First-principles data

r2SCAN meta-GGA gives Zr4SiN2 (space group Cmcm) a u_rms(Zr) along a at 298 K of 0.059 Å, a u_rms(Zr) along b at 298 K of 0.060 Å, a u_rms,∥c(Zr, 298 K) of 0.061 Å, a u_rms(Si) along a at 298 K of 0.061 Å, a u_rms(Si) along b at 298 K of 0.071 Å and a u_rms,∥c(Si, 298 K) of 0.077 Å.
r2SCAN+U gives In2VO5 (space group Pna21) a u_rms(In) along a at 298 K of 0.075 Å, a u_rms(In) along b at 298 K of 0.069 Å, a u_rms,∥c(In, 298 K) of 0.063 Å, a u_rms(V) along a at 298 K of 0.065 Å, a u_rms(V) along b at 298 K of 0.066 Å and a u_rms,∥c(V, 298 K) of 0.051 Å.
r2SCAN meta-GGA predicts that NaPr2(SO4)2F3 (space group C2/c) has a u_rms(F) along a at 298 K of 0.098 Å, a u_rms(F) along b at 298 K of 0.111 Å and a u_rms,∥c(F, 298 K) of 0.103 Å.
r2SCAN meta-GGA predicts that lithium lutetium orthosilicate (LiLuSiO4) (space group Pnma) has a u_rms(Si) along a at 298 K of 0.066 Å, a u_rms(Si) along b at 298 K of 0.071 Å, a u_rms,∥c(Si, 298 K) of 0.066 Å, a u_rms(O) along a at 298 K of 0.085 Å, a u_rms(O) along b at 298 K of 0.091 Å and a u_rms,∥c(O, 298 K) of 0.083 Å.
r2SCAN meta-GGA predicts that Cr2VSe4 (space group C2/m) has a u_rms(Cr) along a at 298 K of 0.081 Å, a u_rms(Cr) along b at 298 K of 0.080 Å, a u_rms,∥c(Cr, 298 K) of 0.078 Å, a u_rms(V) along a at 298 K of 0.081 Å, a u_rms(V) along b at 298 K of 0.085 Å and a u_rms,∥c(V, 298 K) of 0.081 Å.
r2SCAN+U+rVV10 predicts that WCl3 (space group P1) has a u_rms(W) along a at 298 K of 0.116 Å, a u_rms(W) along b at 298 K of 0.110 Å, a u_rms,∥c(W, 298 K) of 0.110 Å, a u_rms(Cl) along a at 298 K of 0.144 Å, a u_rms(Cl) along b at 298 K of 0.135 Å and a u_rms,∥c(Cl, 298 K) of 0.136 Å.
r2SCAN meta-GGA gives thomsenolite (NaCaAlF6·H2O) a u_rms(H) along a at 298 K of 0.169 Å, a u_rms(H) along b at 298 K of 0.160 Å, a u_rms,∥c(H, 298 K) of 0.195 Å, a u_rms(F) along a at 298 K of 0.110 Å, a u_rms(F) along b at 298 K of 0.108 Å and a u_rms,∥c(F, 298 K) of 0.101 Å.
r2SCAN+rVV10 predicts that USb2O6 (space group C2/m) has a u_rms(U) along a at 298 K of 0.079 Å, a u_rms(U) along b at 298 K of 0.062 Å, a u_rms,∥c(U, 298 K) of 0.096 Å, a u_rms(Sb) along a at 298 K of 0.078 Å, a u_rms(Sb) along b at 298 K of 0.078 Å and a u_rms,∥c(Sb, 298 K) of 0.092 Å.
r2SCAN meta-GGA predicts that SrNiIn4 (space group Cmcm) has a u_rms(In) along a at 298 K of 0.107 Å, a u_rms(In) along b at 298 K of 0.106 Å and a u_rms,∥c(In, 298 K) of 0.114 Å.
r2SCAN meta-GGA gives CuMg2GaS4 (space group I-42m) a u_rms,∥c(Cu, 298 K) of 0.140 Å, a root-mean-square displacement of copper perpendicular to the c axis at 298 K of 0.127 Å, a u_rms,∥c(Mg, 298 K) of 0.107 Å, a root-mean-square displacement of magnesium perpendicular to the c axis at 298 K of 0.108 Å, a u_rms,∥c(Ga, 298 K) of 0.094 Å and a root-mean-square displacement of gallium perpendicular to the c axis at 298 K of 0.096 Å.
r2SCAN meta-GGA predicts that InRuO4 (space group P21/c) has a u_rms(In) along a at 298 K of 0.074 Å, a u_rms(In) along b at 298 K of 0.073 Å, a u_rms,∥c(In, 298 K) of 0.068 Å, a u_rms(Ru) along a at 298 K of 0.055 Å, a u_rms(Ru) along b at 298 K of 0.056 Å and a u_rms,∥c(Ru, 298 K) of 0.054 Å.
r2SCAN meta-GGA gives La2CuInS5 (space group Cmc21) a u_rms(In) along a at 298 K of 0.097 Å, a u_rms(In) along b at 298 K of 0.091 Å, a u_rms,∥c(In, 298 K) of 0.094 Å, a u_rms(S) along a at 298 K of 0.090 Å, a u_rms(S) along b at 298 K of 0.086 Å and a u_rms,∥c(S, 298 K) of 0.093 Å.
r2SCAN meta-GGA gives AgCu2VSe4 (space group P-42m) a u_rms,∥c(Se, 298 K) of 0.118 Å and a root-mean-square displacement of selenium perpendicular to the c axis at 298 K of 0.112 Å.
r2SCAN meta-GGA predicts that TlIO3 (space group R3m) has a u_rms,∥c(Tl, 298 K) of 0.170 Å, a root-mean-square displacement of thallium perpendicular to the c axis at 298 K of 0.181 Å, a u_rms,∥c(I, 298 K) of 0.106 Å, a root-mean-square displacement of iodine perpendicular to the c axis at 298 K of 0.109 Å, a u_rms,∥c(O, 298 K) of 0.179 Å and a root-mean-square displacement of oxygen perpendicular to the c axis at 298 K of 0.192 Å.
r2SCAN+U predicts that LiMnF4 (space group P21/c) has a u_rms(F) along a at 298 K of 0.110 Å, a u_rms(F) along b at 298 K of 0.114 Å and a u_rms,∥c(F, 298 K) of 0.112 Å.
r2SCAN+U+rVV10 predicts that Cs2KCoCl6 (space group Immm) has a u_rms(Cs) along a at 298 K of 0.178 Å, a u_rms(Cs) along b at 298 K of 0.181 Å, a u_rms,∥c(Cs, 298 K) of 0.177 Å, a u_rms(K) along a at 298 K of 0.130 Å, a u_rms(K) along b at 298 K of 0.131 Å and a u_rms,∥c(K, 298 K) of 0.130 Å.
r2SCAN+U gives Ti3V2O9 (space group C2/c) a u_rms(O) along a at 298 K of 0.070 Å, a u_rms(O) along b at 298 K of 0.068 Å and a u_rms,∥c(O, 298 K) of 0.072 Å.
r2SCAN+U+rVV10 predicts that Rb3Mn2Br2Cl5 (space group I4/mmm) has a u_rms,∥c(Cl, 298 K) of 0.156 Å and a root-mean-square displacement of chlorine perpendicular to the c axis at 298 K of 0.142 Å.
r2SCAN meta-GGA gives ZrNb(PO4)3 (space group R3c) a u_rms,∥c(O, 298 K) of 0.124 Å and a root-mean-square displacement of oxygen perpendicular to the c axis at 298 K of 0.121 Å.
r2SCAN meta-GGA predicts that SrTi4(AsO4)6 (space group R-3) has a u_rms,∥c(O, 298 K) of 0.117 Å and a root-mean-square displacement of oxygen perpendicular to the c axis at 298 K of 0.113 Å.
r2SCAN+rVV10 gives indium(II) sulfide (InS) (space group R3m) a u_rms,∥c(In, 298 K) of 0.132 Å, a root-mean-square displacement of indium perpendicular to the c axis at 298 K of 0.110 Å, a u_rms,∥c(S, 298 K) of 0.127 Å and a root-mean-square displacement of sulfur perpendicular to the c axis at 298 K of 0.108 Å.
r2SCAN meta-GGA predicts that α-alane (aluminium hydride) has a u_rms,∥c(Al, 298 K) of 0.078 Å, a root-mean-square displacement of aluminum perpendicular to the c axis at 298 K of 0.082 Å, a u_rms,∥c(H, 298 K) of 0.151 Å and a root-mean-square displacement of hydrogen perpendicular to the c axis at 298 K of 0.147 Å.
r2SCAN+U predicts that Co3TeO8 (space group P63mc) has a u_rms,∥c(Co, 298 K) of 0.056 Å, a root-mean-square displacement of cobalt perpendicular to the c axis at 298 K of 0.051 Å, a u_rms,∥c(Te, 298 K) of 0.047 Å, a root-mean-square displacement of tellurium perpendicular to the c axis at 298 K of 0.052 Å, a u_rms,∥c(O, 298 K) of 0.069 Å and a root-mean-square displacement of oxygen perpendicular to the c axis at 298 K of 0.064 Å.
r2SCAN+rVV10 predicts that MgHgCd2S4 (space group I-42m) has a u_rms,∥c(S, 298 K) of 0.119 Å and a root-mean-square displacement of sulfur perpendicular to the c axis at 298 K of 0.120 Å.
r2SCAN meta-GGA predicts that gadolinium disilicate (Gd2Si2O7) (space group P21/c) has a u_rms(O) along a at 298 K of 0.079 Å, a u_rms(O) along b at 298 K of 0.083 Å and a u_rms,∥c(O, 298 K) of 0.081 Å.
r2SCAN meta-GGA gives Cs3(B12H12)Br (space group R-3m) a u_rms,∥c(Cs, 298 K) of 0.176 Å, a root-mean-square displacement of cesium perpendicular to the c axis at 298 K of 0.170 Å, a u_rms,∥c(B, 298 K) of 0.143 Å, a root-mean-square displacement of boron perpendicular to the c axis at 298 K of 0.137 Å, a u_rms,∥c(H, 298 K) of 0.204 Å and a root-mean-square displacement of hydrogen perpendicular to the c axis at 298 K of 0.194 Å.
r2SCAN+rVV10 gives Na2SrMgBi2 (space group Pmc21) a u_rms(Na) along a at 298 K of 0.185 Å, a u_rms(Na) along b at 298 K of 0.160 Å, a u_rms,∥c(Na, 298 K) of 0.174 Å, a u_rms(Sr) along a at 298 K of 0.116 Å, a u_rms(Sr) along b at 298 K of 0.130 Å and a u_rms,∥c(Sr, 298 K) of 0.107 Å.
r2SCAN meta-GGA gives AgCrSnSe2S2 (space group Imm2) a u_rms(Sn) along a at 298 K of 0.106 Å, a u_rms(Sn) along b at 298 K of 0.091 Å, a u_rms,∥c(Sn, 298 K) of 0.093 Å, a u_rms(Se) along a at 298 K of 0.093 Å, a u_rms(Se) along b at 298 K of 0.094 Å and a u_rms,∥c(Se, 298 K) of 0.092 Å.
r2SCAN meta-GGA gives zinc selenate (ZnSeO4) (space group Cmcm) a u_rms(Zn) along a at 298 K of 0.110 Å, a u_rms(Zn) along b at 298 K of 0.088 Å, a u_rms,∥c(Zn, 298 K) of 0.090 Å, a u_rms(Se) along a at 298 K of 0.067 Å, a u_rms(Se) along b at 298 K of 0.073 Å and a u_rms,∥c(Se, 298 K) of 0.083 Å.
r2SCAN meta-GGA predicts that MgGa2SnN4 (space group I-42m) has a u_rms,∥c(N, 298 K) of 0.068 Å and a root-mean-square displacement of nitrogen perpendicular to the c axis at 298 K of 0.068 Å.
r2SCAN meta-GGA predicts that GdMoO4F (space group P21/c) has a u_rms(O) along a at 298 K of 0.112 Å, a u_rms(O) along b at 298 K of 0.108 Å, a u_rms,∥c(O, 298 K) of 0.108 Å, a u_rms(F) along a at 298 K of 0.118 Å, a u_rms(F) along b at 298 K of 0.103 Å and a u_rms,∥c(F, 298 K) of 0.101 Å.
r2SCAN+rVV10 predicts that Ba2OTe (space group Cmcm) has a u_rms(Te) along a at 298 K of 0.103 Å, a u_rms(Te) along b at 298 K of 0.113 Å and a u_rms,∥c(Te, 298 K) of 0.140 Å.